{"compound": "CaMgAsI", "space_group": "R-3m", "system": "magnesium-site lithium", "method": "r²SCAN+rVV10, against HSE06's band edges", "deepest defect energy level (above the VBM or below the CBM, whichever is closer) [eV]": 0.40, "acceptor energy level EA measured from the top of the valence band [eV]": 0.40, "defect capture barrier Eb (classical) [eV]": 2.01, "photon energy at the acceptor emission maximum [eV]": 1.74}
{"compound": "AgCuAl", "space_group": "P21/m", "system": "(010) facet, d_slab = 4.4 Å", "method": "vdW-DF-C09", "work function φ [eV]": 4.6}